Computed values

We ran r2SCAN on the (01-18) surface of Sc2TeSe in R3m and found that its surface energy per unit area is 0.74 J/m^2.